Calculated properties

compound & symmetry & functional & remark & bulk modulus divided by modulus of rigidity & longitudinal sound velocity [km/s] & S-wave velocity V$_{S}$ [km/s] & average sound velocity [km/s] & Debye temperature (Θ$_{D}$) [K] & κ$_{min}$ [W m-1 K-1] \\
\hline
PtAsP & P2$_{1}$/c, monoclinic & r2SCAN meta-GGA & metallic, and in good metals electrons carry most of the heat & 1.66 & 5.53 & 3.20 & 3.55 & 408 & 0.99 \\
Ca$_{2}$Fe$_{2}$Si$_{2}$N & C2/m, monoclinic & r2SCAN meta-GGA & metallic, and in good metals electrons carry most of the heat & 1.41 & 6.60 & 3.98 & 4.41 & 520 & 1.3 \\